SiCO4 (P1) | MACE-MPA-0 (machine-learned potential) | transverse acoustic velocity v$_T$ in polycrystalline form: 3.965 km s⁻¹ | elastic Debye temperature θ$_D$: 565.0 K
Sb2CrO2Se3 (I4/mmm) | PBEsol | transverse acoustic velocity v$_T$ in polycrystalline form: 2.374 km s⁻¹ | elastic Debye temperature θ$_D$: 304.6 K